- Ca3Si9B36C [R3m], electrons: r²SCAN + SOC highest power factor over relaxation time (300 K) 5.3 ×10¹⁰ W/(m K² s), highest power factor over relaxation time (600 K) 13 ×10¹⁰ W/(m K² s), highest power factor over relaxation time (900 K) 22 ×10¹⁰ W/(m K² s)
- A15 Nb₃In, Na incorporated on the In sublattice, 1 in 8: hybrid DFT (HSE06) density of states within about 0.4 eV of the Fermi level 0.876 states/eV per atom